Calculated properties

The (10-10) facet of MgPt3B2 (magnesium platinum boride) in #180 was studied in r²SCAN, where its surface energy equals 1.27 J/m2.
Within r²SCAN, the (110) facet of ReAlSi (rhenium aluminum silicide) in #107 is found to have a surface energy of 2.36 J/m2.
The (2-1-11) surface of LiY6Al3S14 in P3 was studied in r²SCAN+rVV10, where its surface energy equals 0.88 J/m2.
Within r²SCAN, the (01-1) facet of Ba3Al6Si2O16 in #1 is found to have a surface energy of 1.23 J/m2.
The (10-11) surface of MoGeSi in P3212 was studied in r²SCAN (remark: may be polar), where its surface energy equals 1.71 J/m2.
The (100) facet of IrB (iridium monoboride) in #63 (film thickness 6.0 Å) was studied in r²SCAN+SOC, where its surface energy equals 2.57 J/m2.
Within HSE03, the (10-10) facet of intermetallic YbCdSn in #189 (film thickness 19.4 Å) (remark: doubtful: it includes the strain energy of another functional's geometry) is found to have a surface energy of 0.89 J/m2.
Within r²SCAN, the (131) surface of Y5Ge6 in Cmmm is found to have a surface energy of 0.89 J/m2.
Within LDA, the (310) facet of LaPt3Se4 (lanthanum platinum selenide) in #223 is found to have a surface energy of 0.82 J/m2.
Within r²SCAN, the (101) facet of CuMg4O5 (copper magnesium oxide) in #139 (terminated by half a layer of Cu, with O beneath) is found to have a surface energy of 2.33 J/m2.
Within r²SCAN, the (0001) facet of Na3In2Hf4N8F in #166 (remark: may be polar) is found to have a surface energy of 1.87 J/m2.
Within r²SCAN, the (10-12) facet of YAlB4 (yttrium aluminum boride) in #191 is found to have a surface energy of 1.85 J/m2.